Computed values

tetragonal Ag2KP (I4/mmm, #139) by r²SCAN, of the electrons alone, at long wavelengths => optical birefringence 0.959, n 3.001
orthorhombic TiNF (titanium nitride fluoride) (Imma, #74) by HSE06, of the electrons alone, at long wavelengths => optical birefringence 1.179, n 2.218
monoclinic ZrCl4 (zirconium tetrachloride) (C2/m, #12) by r²SCAN, of the electrons alone, at long wavelengths => optical birefringence 0.251, n 1.910
tetragonal BiLiRb2F6 (P4/mmm, #123) by HSE06, of the electrons alone, at long wavelengths => optical birefringence 0.057, n 1.521
tetragonal AlInNa2S4 (I-4, #82) by r²SCAN, of the electrons alone, at long wavelengths => optical birefringence 0.003, n 2.015
hexagonal LaBaTlBr6 (P-6, #174) by r²SCAN, of the electrons alone => optical birefringence 0.028, n 2.062
KUO2(BO3) (P1) by r²SCAN, of the electrons alone, at long wavelengths => optical birefringence 0.297, n 1.820
β-potassium carbonate by HSE06, of the electrons alone, at long wavelengths => optical birefringence 0.117, n 1.482; vs expt.: K2CO3 (monoclinic): refractive index = 1.531 (at 589 nm, single value listed)
monoclinic Hg2Sb3Br (C2/c, #15) by r²SCAN, of the electrons alone, at long wavelengths => optical birefringence 0.376, n 3.609
orthorhombic MgHF (Cmmm, #65) by HSE06, of the electrons alone, at long wavelengths => optical birefringence 0.091, n 1.572
monoclinic Na3YBr6 (sodium yttrium bromide) (P21/c, #14) by r²SCAN, of the electrons alone, at long wavelengths => optical birefringence 0.011, n 1.756
monoclinic SbTeI (antimony telluroiodide) (C2/m, #12) by r²SCAN, of the electrons alone, at long wavelengths => optical birefringence 1.055, n 3.297